Computed values

Formula & Symmetry & System & Theory & Result \\
\hline
AgRh(SO4)2 & C2/m & (101) surface, ending in O over 3 O & r2SCAN meta-GGA & outer atoms move out from slab middle (O) 0.12 Å \\
GaAl$_7$O$_{12}$ & R$\bar{3}$ & (0001) surface plane, GaAl$_3$ termination above 12 O & r2SCAN meta-GGA & outer atoms move out from slab middle (Ga) -0.57 Å; outer atoms move out from slab middle (Al) -0.72 Å \\